First-principles data

hybrid DFT (HSE06) predicts that half-Heusler GaLiSi has a calculated band gap of 0.7 eV.